trigonal LaLi3As2 (P-3m1, no. 164), at 600 K; r2SCAN; median free path (heat carriers): 9.9 nm; median speed (heat carriers): 2.7 km/s; median lifetime (heat carriers): 3.9 ps
orthorhombic MnMg3O4 (Pmmm, no. 47), at 300 K; r2SCAN+U; median free path (heat carriers): 59 nm; median speed (heat carriers): 5.2 km/s; median lifetime (heat carriers): 12 ps
orthorhombic AgYTeSe (Cmm2, no. 35), at 300 K; r2SCAN+rVV10; median free path (heat carriers): 16 nm; median speed (heat carriers): 1.7 km/s; median lifetime (heat carriers): 9.1 ps
monoclinic PtAgSr2O6 (P2_1/c, no. 14), at 300 K; r2SCAN; median free path (heat carriers): 15 nm; median speed (heat carriers): 2.3 km/s; median lifetime (heat carriers): 5.4 ps